Within r2SCAN, K2OsO4 (C2/m) is found to have an atomization energy per atom with SOC of 4.49 eV per atom.
Within r2SCAN, Sc7Si3 (R-3) is found to have an average volume per atom of 21 A^3/atom.
the BaTiO3(11-20) (R3m)/CuAlSe2(110) (I-42d) heterojunction was studied in r²SCAN+rVV10 with HSE06 band edges, where its valence band lineup (BaTiO3 measured from CuAlSe2) equals -2.84 eV and its conduction band lineup (BaTiO3 measured from CuAlSe2) equals -1.48 eV.
Within r²SCAN+U, InCrO3 (R-3) (at a temperature of 300 K) is found to have a phonon frequency below which 50% of the heat is carried of 69 cm⁻¹ and a phonon frequency below which 90% of the heat is carried of 169 cm⁻¹.
Within OFR2, CsAuTeSe2 (C2/c) is found to have an average electron effective mass of 0.33 m₀.
TiMnSi (P-62m) was studied in r2SCAN, where its mean local plus induced spin moment per Mn atom equals 2.46 Bohr magnetons.
Within r2SCAN, KYCu2P2 (P-3m1) is found to have a CIELAB lightness L* of 71, a CIELAB a* of -2, a b* coordinate in CIELAB colour space of 14 and a C*ab of 14.
Within r²SCAN+rVV10, SrAg2SnSe4 (I222) is found to have a phonon band centre of 113 cm⁻¹, a Debye temperature from the mean lattice vibrational frequency of 216 K, a width of the largest phonon bandgap of 33 cm⁻¹, a zero-point energy of 20.9 meV/atom and a heat capacity per unit mass at constant volume and 298 K of 0.262 J/(g K).